1. tetragonal Ni3Pd2PtFe4 in P4mm, No. 99: r2SCAN cell volume V (Z = 1) 126.2 Å³
2. trigonal Ga2In2Se3Te in P3m1, No. 156: PBE+D3(BJ) unit cell volume 224.9 Å³, number of formula units Z 1, volume per atom 28.12 Å³
3. millerite (NiS) in R3m, No. 160: PBEsol volume of the unit cell (hexagonal axes) 237.4 Å³, number of formula units Z 9
4. tetragonal Ti5Se4 in I4/m, No. 87: r2SCAN unit-cell volume 332.3 Å³, number of formula units Z 2